DFT results

Formula  Symmetry  Theory  Result
metallic silver (Ag)  -  SCC-DFTB (tight binding)  volume of the unit cell 77.04 Å³; number of atoms in the cell 4
tetragonal Re2AgLiO8  I-4, No. 82  DFT (r2SCAN)  volume of the unit cell 318.7 Å³; number of formula units Z 2; volume per atom 13.28 Å³
Zr2TiTaSi4  Pmm2  DFT (LDA)  volume of the unit cell 129.0 Å³; number of atoms in the cell 8; volume per atom 16.12 Å³
tetragonal Ga2In3As5  I-4m2, No. 119  optB88-vdW  volume of the unit cell 552.6 Å³; number of atoms in the cell 20; volume per atom 27.63 Å³
rhombohedral K4SeS2  R-3m, No. 166  DFT (r2SCAN)  volume of the unit cell (hexagonal axes, Z = 3) 665.7 Å³
rhombohedral CdBe4Se2Te3  R3m, No. 160  DFT (r2SCAN)  volume of the unit cell (hexagonal axes) 681.2 Å³; number of formula units Z 3; volume per atom 22.71 Å³
rock-salt tantalum(IV) carbide  Fm-3m, No. 225  DFT (r2SCAN)  volume of the unit cell 89.02 Å³; number of atoms in the cell 8
orthorhombic Ir3Ru  Cmmm, No. 65  hybrid DFT (HSE06)  volume of the unit cell 110.3 Å³; number of formula units Z 2